GGA-PBEsol gives Sc2YN3 (P4/mmm, no. 123) a unit cell volume of 147.1 Å³ and a number of formula units Z of 2.

GGA-PBE predicts that PtFeSr (Imma, no. 74) has a volume of the unit cell (Z = 4) of 237.2 Å³.

PET-OMAD-S (machine-learned potential) gives BaPtS (P63/mmc) a unit-cell volume (Z = 2) of 137.3 Å³.

PET-OMat-S (machine-learned potential) gives NiSi (Pmmn, no. 59) a conventional cell volume of 46.26 Å³, a number of atoms in the cell of 4 and a volume per atom of 11.56 Å³.

optB86b-vdW gives Ca3PdBr4 (P-3m1) a cell volume V of 240.9 Å³ and a number of atoms in the cell of 8.

DFT-LDA predicts that Ta2ZnN4 (Fd-3m, no. 227) has a cell volume (56 atoms) of 643.3 Å³.

PBE0 predicts that alpha-B2O3 (P3121) has a unit-cell volume of 142.5 Å³ and a number of formula units Z of 3.

GGA-PBEsol predicts that Pb3Si5 (Pmm2) has a cell volume (8 atoms) of 212.5 Å³ and a volume per atom of 26.56 Å³.

r²SCAN gives V3Se2S2 (Cm) a conventional cell volume (Z = 2) of 235.9 Å³ and a volume per atom of 16.85 Å³.

r²SCAN gives PbBe2SiP4 (I-4, no. 82) a unit-cell volume (Z = 2) of 299.0 Å³ and a volume per atom of 18.69 Å³.

r²SCAN predicts that AgIn5S8 (F-43m) has a conventional cell volume of 1289 Å³, a number of formula units Z of 4 and a volume per atom of 23.01 Å³.

PET-OMAD-S (machine-learned potential) predicts that AlTi5ZrAs2 (Amm2, no. 38) has a unit-cell volume of 301.7 Å³ and a number of atoms in the cell of 18.